Calculated properties

stannite Cu2ZnGeS4 (space group #121) by ensemble Monte Carlo (on r2SCAN's valleys corrected by HSE06) -> electron drift velocity vd at E = 100 kV/cm 0.90 10⁷ cm/s
monoclinic Na2MgSn2S6 (space group #12) by ensemble Monte Carlo (on r2SCAN's valleys corrected by HSE06) -> electron drift velocity vd at E = 100 kV/cm 0.36 10⁷ cm/s